According to DFT (r2SCAN), MgHf2Ir3 (#123) has an unscreened intraband plasma energy of 5.02 eV, a smallest principal Drude plasma energy ħω_p of 3.50 eV, a lowest plasmon energy of 16.23 eV, a total solar absorptance of an opaque surface of 42 %, a T_vis of a 10 nm film of 26 % and a width of the energy range where the principal components of Re ε differ in sign of 0.00 eV.